| crystal | space group | case | functional | result | measured |
|---|---|---|---|---|---|
| tetragonal HfRu<sub>2</sub>Zn | P4/mmm, tetragonal | - | r²SCAN | E_above_hull 88 meV/atom; cohesive energy per atom 5.51 eV atom⁻¹; DOS(E<sub>F</sub>) 0.84 per eV per atom; bare electronic specific heat coefficient γ 7.88 mJ/(mol K²); ρ<sub>calc</sub> 12.24 g/cm³; E<sub>form</sub> (SOC) -0.408 eV atom⁻¹ | - |
| hexagonal Ti<sub>5</sub>ZnGa<sub>3</sub> | P6<sub>3</sub>/mcm, hexagonal | - | r²SCAN | E_above_hull 15 meV/atom; cohesive energy per atom 4.17 eV atom⁻¹; DOS(E<sub>F</sub>) 0.66 per eV per atom; bare electronic specific heat coefficient γ 13.95 mJ/(mol K²); ρ<sub>calc</sub> 6.01 g/cm³ | - |
| LaIn6Sn | Cmmm | - | r²SCAN | E_above_hull 76 meV/atom; cohesive energy per atom 2.93 eV atom⁻¹; DOS(E<sub>F</sub>) 0.51 per eV per atom; bare electronic specific heat coefficient γ 9.68 mJ/(mol K²); ρ<sub>calc</sub> 7.27 g/cm³; E<sub>form</sub> (SOC) -0.234 eV atom⁻¹ | - |
| tetragonal tantalum metal (Ta) | P4<sub>2</sub>/mnm, tetragonal | - | r²SCAN | molar heat capacity at constant volume at 50 K 9.8 J/(mol K); molar heat capacity at constant volume at 100 K 18.7 J/(mol K); molar heat capacity at constant volume at 200 K 23.1 J/(mol K); molar heat capacity at constant volume at 298 K 24.1 J/(mol K); molar heat capacity at constant volume at 600 K 24.7 J/(mol K); molar heat capacity at constant volume at 1000 K 24.9 J/(mol K) | Ta (Im-3m): heat capacity 25.31 J/(mol K) (300 K) |
| monoclinic NaFe<sub>2</sub>I<sub>8</sub> | C2/m, monoclinic | - | r2SCAN+U+rVV10 | E_above_hull 125 meV/atom; DOS(E<sub>F</sub>) 0.32 per eV per atom; bare electronic specific heat coefficient γ 8.4 mJ/(mol K²); ρ<sub>calc</sub> 4.41 g/cm³; E<sub>form</sub> (SOC) -0.377 eV atom⁻¹ | - |
| tetragonal BaCaLa<sub>2</sub>O<sub>2</sub>F<sub>6</sub> | P4mm, tetragonal | - | r2SCAN, quasi-harmonic to first order, at constant pressure, with the electrons' part, if any | r2SCAN isobaric heat capacity at room temperature 276 J/(mol K) | - |
| orthorhombic titanium monoaluminide (TiAl) | Pnma, orthorhombic | - | PET-OMAD-S (machine-learned potential) | softest optical mode frequency at q = 0 (negative if unstable) 139.2 cm^-1; isotropically averaged linear thermal expansion coefficient (TEC) at room temperature 9.817 ×10⁻⁶ K⁻¹; heat-capacity-weighted average of the mode Grüneisen parameters at room temperature 1.377; C<sub>P</sub>(T = 300 K) 44.78 J/(mol K); 298.15 K entropy 47.20 J/(mol K) | TiAl (P4/mmm): heat capacity 48.6 J/(mol K), standard entropy 12.5 cal/(mol K) (298 K); TiAl (γ, P4/mmm): linear thermal expansion coefficient 11 10⁻⁶/K (polycrystal, 300 K) |
| tetragonal MnFe<sub>2</sub>GeH | P4/mmm, tetragonal | - | r²SCAN | E_above_hull 49 meV/atom; cohesive energy per atom 3.82 eV atom⁻¹; DOS(E<sub>F</sub>) 0.39 per eV per atom; bare electronic specific heat coefficient γ 4.60 mJ/(mol K²); ρ<sub>calc</sub> 7.68 g/cm³ | - |
| KBa3NbO6 | R-3c | - | r²SCAN | phonon entropy at 50 K 32 J/(mol K); phonon entropy at 100 K 96 J/(mol K); phonon entropy at 200 K 211 J/(mol K); phonon entropy at 298 K 299 J/(mol K); phonon entropy at 600 K 475 J/(mol K); phonon entropy at 1000 K 613 J/(mol K) | - |
| monoclinic Cr<sub>14</sub>VS<sub>20</sub> | C2/m, monoclinic | - | r²SCAN | E_above_hull 3 meV/atom; cohesive energy per atom 4.26 eV atom⁻¹; DOS(E<sub>F</sub>) 0.15 per eV per atom; bare electronic specific heat coefficient γ 12.6 mJ/(mol K²); ρ<sub>calc</sub> 4.02 g/cm³ | - |
| orthorhombic Y<sub>2</sub>Co<sub>2</sub>GeC | Immm, orthorhombic | - | r²SCAN | E_above_hull 57 meV/atom; cohesive energy per atom 5.35 eV atom⁻¹; DOS(E<sub>F</sub>) 0.23 per eV per atom; bare electronic specific heat coefficient γ 3.24 mJ/(mol K²); ρ<sub>calc</sub> 6.22 g/cm³ | - |
| triclinic MgW<sub>4</sub>O<sub>12</sub> | P1, triclinic | - | r2SCAN+U | molar heat capacity at constant volume at 50 K 42 J/(mol K); molar heat capacity at constant volume at 100 K 122 J/(mol K); molar heat capacity at constant volume at 200 K 248 J/(mol K); molar heat capacity at constant volume at 298 K 314 J/(mol K); molar heat capacity at constant volume at 600 K 388 J/(mol K); molar heat capacity at constant volume at 1000 K 410 J/(mol K) | - |
| marcasite-type cobalt diselenide(010) surface (CoSe2) | - | thickness t = 8.6 Å | PBEsol+DMFT | coefficient of the T-linear term in the electronic heat capacity 12.525 mJ/(mol K²) | - |
| orthorhombic K<sub>3</sub>Y(BO<sub>3</sub>)<sub>2</sub> | Pnnm, orthorhombic | - | r²SCAN | molar heat capacity at constant volume at 50 K 50 J/(mol K); molar heat capacity at constant volume at 100 K 119 J/(mol K); molar heat capacity at constant volume at 200 K 182 J/(mol K); molar heat capacity at constant volume at 298 K 216 J/(mol K); molar heat capacity at constant volume at 600 K 264 J/(mol K); molar heat capacity at constant volume at 1000 K 284 J/(mol K) | - |
| rhombohedral Ba<sub>3</sub>YScS<sub>6</sub> | R-3c, rhombohedral | - | r2SCAN+rVV10 | phonon entropy at 50 K 38 J/(mol K); phonon entropy at 100 K 124 J/(mol K); phonon entropy at 200 K 266 J/(mol K); phonon entropy at 298 K 365 J/(mol K); phonon entropy at 600 K 550 J/(mol K); phonon entropy at 1000 K 689 J/(mol K) | - |
| Hf6Zn5In | Immm | - | r²SCAN | E_above_hull 53 meV/atom; cohesive energy per atom 4.19 eV atom⁻¹; DOS(E<sub>F</sub>) 0.52 per eV per atom; bare electronic specific heat coefficient γ 14.6 mJ/(mol K²); ρ<sub>calc</sub> 11.42 g/cm³; E<sub>form</sub> (SOC) -0.197 eV atom⁻¹ | - |
| Ca6ZrO8 | Fm-3m | - | r²SCAN | molar heat capacity at constant volume at 50 K 27 J/(mol K); molar heat capacity at constant volume at 100 K 116 J/(mol K); molar heat capacity at constant volume at 200 K 250 J/(mol K); molar heat capacity at constant volume at 298 K 308 J/(mol K); molar heat capacity at constant volume at 600 K 356 J/(mol K); molar heat capacity at constant volume at 1000 K 368 J/(mol K) | - |
| tetragonal tantalum diboride (TaB2) | I4<sub>1</sub>/amd, tetragonal | - | r²SCAN | E_above_hull 75 meV/atom; cohesive energy per atom 7.45 eV atom⁻¹; DOS(E<sub>F</sub>) 0.30 per eV per atom; bare electronic specific heat coefficient γ 2.16 mJ/(mol K²); ρ<sub>calc</sub> 12.32 g/cm³; E<sub>form</sub> (SOC) -0.663 eV atom⁻¹ | TaB2 (P6/mmm): cohesive energy 502.9 kcal/mol, or 7.269 eV per atom (derived from formation enthalpy at 298 K); TaB2 (hexagonal, P6/mmm): density 12620 kg/m³, or 12.62 g/cm³, formation enthalpy -209.2 kJ/mol (298 K) |
| W2IrCu | I4/mmm | - | PBEsol+DMFT | coefficient of the T-linear term in the electronic heat capacity 10.708 mJ/(mol K²) | - |
| tetragonal Ag<sub>3</sub>Al<sub>4</sub> | I4mm, tetragonal | - | r²SCAN | E_above_hull 28 meV/atom; cohesive energy per atom 3.29 eV atom⁻¹; DOS(E<sub>F</sub>) 0.30 per eV per atom; bare electronic specific heat coefficient γ 5.04 mJ/(mol K²); ρ<sub>calc</sub> 6.25 g/cm³ | - |
| tetragonal ScTi<sub>2</sub>Co<sub>3</sub>(101) surface | P4/mmm, tetragonal | thickness t = 11.3 Å | PBEsol+DMFT | coefficient of the T-linear term in the electronic heat capacity 28.608 mJ/(mol K²) | - |
| monoclinic CsSc<sub>4</sub>Se<sub>6</sub> | P2/m, monoclinic | - | r2SCAN, harmonic, at constant volume | harmonic phonon specific heat C<sub>ph</sub> at 298 K using the r2SCAN functional 261 J/(mol K) | - |
| monoclinic Nb<sub>7</sub>Se<sub>12</sub> | C2/m, monoclinic | - | r2SCAN+rVV10 | E_above_hull 11 meV/atom; cohesive energy per atom 5.23 eV atom⁻¹; DOS(E<sub>F</sub>) 0.48 per eV per atom; bare electronic specific heat coefficient γ 21.5 mJ/(mol K²); ρ<sub>calc</sub> 6.53 g/cm³ | - |
| tetragonal BaAg<sub>2</sub>Ta<sub>2</sub>O<sub>7</sub> | I4/mmm, tetragonal | - | r²SCAN | molar heat capacity at constant volume at 50 K 66 J/(mol K); molar heat capacity at constant volume at 100 K 132 J/(mol K); molar heat capacity at constant volume at 200 K 211 J/(mol K); molar heat capacity at constant volume at 298 K 247 J/(mol K); molar heat capacity at constant volume at 600 K 283 J/(mol K); molar heat capacity at constant volume at 1000 K 293 J/(mol K) | - |
| tetragonal CaNi<sub>4</sub>Sb<sub>2</sub>(100) surface | P4<sub>2</sub>/mnm, tetragonal | thickness t = 7.5 Å | PBEsol+DMFT | coefficient of the T-linear term in the electronic heat capacity 25.011 mJ/(mol K²) | - |
| monoclinic V<sub>5</sub>Se<sub>4</sub> | C2/m, monoclinic | - | r²SCAN | volume V at room temperature 18.63 Å3/atom; ρ(300 K) 5.65 g/cm³; static bulk modulus 60 GPa; modulus of hydrostatic compression at a temperature of 0 K 58 GPa; modulus of hydrostatic compression at a temperature of 300 K 56 GPa; heat capacity C<sub>p</sub> at room temperature 212.4 J/(mol K) | - |
| tetragonal CaRhB | P4/nmm, tetragonal | - | r2SCAN+rVV10 | E_above_hull 51 meV/atom; cohesive energy per atom 5.29 eV atom⁻¹; DOS(E<sub>F</sub>) 0.17 per eV per atom; bare electronic specific heat coefficient γ 1.20 mJ/(mol K²); ρ<sub>calc</sub> 4.38 g/cm³ | - |
| Rh6ZnGaSn4 | P6/mmm | on the lattice of Co6ZnGaSn4 | PBEsol+DMFT | coefficient of the T-linear term in the electronic heat capacity 18.71 mJ/(mol K²) | - |
| tetragonal Zr<sub>2</sub>GeAsTe<sub>2</sub> | P-4m2, tetragonal | - | r2SCAN+rVV10 | E_above_hull 16 meV/atom; cohesive energy per atom 4.99 eV atom⁻¹; DOS(E<sub>F</sub>) 0.25 per eV per atom; bare electronic specific heat coefficient γ 3.54 mJ/(mol K²); ρ<sub>calc</sub> 6.84 g/cm³; E<sub>form</sub> (SOC) -0.974 eV atom⁻¹ | - |
| hexagonal Ti<sub>2</sub>AlN | P6<sub>3</sub>/mmc, hexagonal | uniaxial [1-100] strain of -2% | PBEsol+DMFT | coefficient of the T-linear term in the electronic heat capacity 5.340 mJ/(mol K²) | unstrained Ti2AlN (MAX phase, P63/mmc): Sommerfeld coefficient 5.92 mJ/(mol K²) (low-temperature heat capacity) |
| GaSiPN4 | I212121 | - | first-order quasi-harmonic phonons in HSE06 (with r2SCAN's k-mesh correction) | α<sub>L</sub> (directional avg., 300 K, HSE06) 1.9 ×10⁻⁶ K⁻¹; HSE06 mean CLTE, 300 K to 1000 K 3.4 ×10⁻⁶ K⁻¹; HSE06 Grüneisen parameter γ at room temperature 0.60; rate of pressure rise with temperature at constant volume (HSE06, 300 K) 1.42 MPa/K; K<sub>R</sub> (300 K, HSE06) 247.8 GPa; constant-pressure heat capacity C<sub>p</sub> at room temperature (HSE06) 98.7 J/(mol K) | - |
| NiV3O8 | P1 | - | r2SCAN+U | phonon entropy at 100 K 40 J/(mol K); phonon entropy at 200 K 125 J/(mol K); phonon entropy at 298 K 203 J/(mol K); phonon entropy at 600 K 377 J/(mol K); phonon entropy at 1000 K 521 J/(mol K) | - |